1. trigonal ordered Ba₀.₅Ca₀.₅MgSn [P3̄m1]: r2SCAN Ba 5d projected DOS at the Fermi level (states/eV per Ba atom) 0.24, Ca 3d projected DOS at the Fermi level (states/eV per Ca atom) 0.10, Sn 5s projected DOS at the Fermi level (states/eV per Sn atom) 0.006, Sn 5p projected DOS at the Fermi level (states/eV per Sn atom) 0.13
2. monoclinic PbSn₂Te₄Zn [P2/m]: PBEsol frequency of the lowest Γ-point optical mode (negative values denote imaginary frequencies) -42.75 cm-1
3. NaAlSiSe4 [I-4]: HSE06+BSE binding energy of the first direct exciton 0.468 eV, energy of the first bright exciton 3.640 eV, BSE refractive index at 589 nm 2.511
4. cubic Ir₂O₇Sr₂ [Fd3̄m], 193Ir Mössbauer spectroscopy: r2SCAN isomer shift (IS) at the Ir site relative to Ir metal -0.51 mm/s
5. monoclinic Bi₂Ga₂In₇ [C2/m]: r2SCAN number of 4p electrons per gallium atom in filled states 1.8, number of 6s electrons per bismuth atom in filled states 1.8, Bi 6s-band center vs. E_F (occupied states) -10.67 eV, number of 6p electrons per bismuth atom in filled states 2.9, Bi 6p-band center vs. E_F (occupied states) -2.91 eV
6. orthorhombic C₂H₈Cl₂MnN₄O₂ [Iba2]: HSE06 clamped-ion dielectric permittivity ε(∞) 2.66, refraction index 1.63, birefringence Δn 0.045, R (below E_g) 0.058, optical polarizability 17.1 Å³ per formula unit
7. amorphous Ta50La30Nb11Ti9 oxide: r2SCAN+rVV10 (remark: a learned potential made the glass) specific heat capacity in the harmonic approximation at 500 K 0.387 J/g·K, specific heat capacity in the harmonic approximation at 600 K 0.400 J/g·K
8. orthorhombic BiLa₃O₇ [Cmcm]: HSE06 calculated band gap 2.82 eV
9. monoclinic AsNSr₂Zn [P2₁/m]: r2SCAN Sr root mean square displacement (1D RMSD) at 0 K 0.042 Å, Zn root mean square displacement (1D RMSD) at 0 K 0.044 Å, As root mean square displacement (1D RMSD) at 0 K 0.044 Å, N root mean square displacement (1D RMSD) at 0 K 0.062 Å
10. orthorhombic AlBa₂S₅Y [Cmc2₁]: r2SCAN+rVV10 formation energy from the elements -2.19 eV per atom
11. monoclinic AlCaNbO₅ [C2/c]: r2SCAN number of 3p electrons per aluminum atom in filled states 0.7, aluminum 3p band centre (filled states only, valence band top at zero) -3.00 eV, number of 4d electrons per niobium atom in filled states 2.5, niobium 4d band centre (filled states only, valence band top at zero) -3.56 eV, number of 2p electrons per oxygen atom in filled states 5.1, oxygen 2p band centre (filled states only, valence band top at zero) -1.98 eV
12. monoclinic AgBr₆Ta [C2/m]: r2SCAN+rVV10 calculated direct band gap 1.02 eV, calculated band gap with SOC 0.98 eV
13. WC-type MoN [P6̄m2], isolated Ni impurity: r2SCAN (remark: it replaces Mo; with a chemical potential of 0.0 eV for the replaced atom) solution energy referenced to the solute's elemental chemical potential 0.38 eV
14. stannite Cu2ZnGeS4 [I-42m], holes: HSE06 with spin–orbit coupling (S²σ/τ)_max at T = 300 K subject to abs(S) ≥ 100 μV/K 11 ×10¹⁰ W/(m K² s)
15. VNi4Pd2 [P1]: r2SCAN average net Bader charge per V atom 1.21 e, average net Bader charge per Ni atom -0.09 e, average net Bader charge per Pd atom -0.42 e
16. Y2NiCu3Ga4 [P-4m2]: r2SCAN median phonon energy weighted by contribution to the resistivity at 77 K 11 meV
17. orthorhombic Ca₃PbSe₄ [Pmmm]: r2SCAN formation energy from the elements -1.90 eV per atom
18. hexagonal Al₃Ca₃RhSi₂ [P6̄2m]: r2SCAN ε_2^inter(0.5 eV) 15, ε_2^inter(0.75 eV) 6.6, ε_2^inter(1 eV) 16, ε_2^inter(1.25 eV) 23, ε_2^inter(1.5 eV) 25, ε_2^inter(2 eV) 19
19. monoclinic CaHfLa₂P₄ [P2/m]: r2SCAN C_abs/V of a small sphere in water (400–700 nm) 12 μm²/μm³, C_abs/V of a small sphere in water (700–1350 nm) 5.0 μm²/μm³
20. monoclinic La₄N₂S₃ [C2/c]: r2SCAN frequency of the lowest Γ-point optical mode (negative values denote imaginary frequencies) 69.45 cm-1
21. cubic F₆TiV [Fm3̄m]: r2SCAN+U T_C 35 K, T_ord (mean field) 43 K, asymptotic Curie temperature 43 K, width of the magnon spectrum 14 meV, spin wave stiffness parameter D_sw 72 meV Å², A_exch 0.72 pJ/m
22. monoclinic P₅Sr [P2₁/m]: r2SCAN ε_2^inter(3 eV) 6.3, ε_2^inter(5 eV) 11
23. TlGaSb2O8 [Cmmm]: r2SCAN number of 6s electrons per thallium atom in filled states 0.7, thallium 6s band centre (filled states only, valence band top at zero) -5.67 eV, number of 6p electrons per thallium atom in filled states 0.7, thallium 6p band centre (filled states only, valence band top at zero) -3.35 eV, number of 4s electrons per gallium atom in filled states 0.5, gallium 4s band centre (filled states only, valence band top at zero) -6.04 eV
24. tetragonal PdPtTi₄ [P4/mmm]: r2SCAN nearest-neighbour Ti–Pt distance 2.72 Å, nearest-neighbour Ti–Pd distance 2.74 Å
25. tetragonal GeIn₂Se [I4̄2d], In vacancy defect (Vac_In), at the allowed chemical potentials that minimize its formation energy: r2SCAN+rVV10 with HSE06 band edges (remark: further charges may be stable) ΔH_f (E_F = E_VBM + E_g/2) 2.19 eV
26. amorphous Sb33As29S38: r2SCAN+rVV10 (remark: a learned potential made the glass) mass density ρ_m 4.44 g/cc
27. Ca3RhC4 [C2/m]: r2SCAN R at λ = 450 nm 29 %, R at λ = 550 nm 28 %, R at λ = 633 nm 26 %, R at λ = 650 nm 26 %
28. orthorhombic HfSeTi₂ [Cmcm]: r2SCAN Ti NQCC (absolute value) 14.7 MHz, highest nuclear quadrupole resonance frequency of titanium 3.15 MHz, main component V_zz of the EFG tensor at Se 2.95 ×10²¹ V/m², (V_xx − V_yy)/V_zz at the Se site 0.98
29. orthorhombic ordered CdSe₀.₂₅S₀.₇₅ [Pmn2₁], Se-on-S antisite defect (Se_S), 4b position, fractional coordinates 0.25, 0.33, 0.11, optimal growth conditions for forming the defect: r2SCAN+rVV10 with HSE06 band edges E_form at the VBM (q = +2) 0.85 eV, E_form at the VBM (q = 0) 0.06 eV
30. largely disordered BeRe on amorphous Al2O3: r2SCAN with HSE06 band edges (remark: a learned potential made the glass; doubtful) Schottky barrier to the valence band 4.347 eV
31. MgZnSn2As4 [I-4]: r2SCAN+rVV10 and r2SCAN C11 83.3 GPa, C12 47.0 GPa, C13 47.4 GPa, C33 86.8 GPa, C44 39.2 GPa, C66 38.6 GPa
32. amorphous InGaZnO₄, Te-on-In substitution: HSE06 (remark: this method failed its lab check; a learned potential made the glass) σ[ε(+3/+2)] over sites, level referenced to the VBM 0.42 eV, σ[ε(+2/+1)] over sites, level referenced to the VBM 0.30 eV, σ[ε(+3/+1)] over sites, level referenced to the VBM 0.34 eV